| Compound | Symmetry | Method | Result |
|---|---|---|---|
| Hg₃OCl₄ | P2₁3 | r²SCAN | nearest-neighbour bond length d(Hg–O) 2.06 Å; nearest-neighbour bond length d(Hg–Cl) 2.32 Å |
| Mn₆CrP₄ | P6̄m2 | r²SCAN | nearest-neighbour bond length d(Mn–P) 2.27 Å; nearest-neighbour bond length d(Cr–P) 2.64 Å |
| Eu3SiO6 | Cmc21 | r²SCAN | nearest-neighbour bond length d(Si–O) 1.64 Å; nearest-neighbour bond length d(Eu–O) 2.23 Å |
| Mg₅CaS₆ | C2/m | r²SCAN | nearest-neighbour bond length d(Mg–S) 2.54 Å; nearest-neighbour bond length d(Ca–S) 2.74 Å |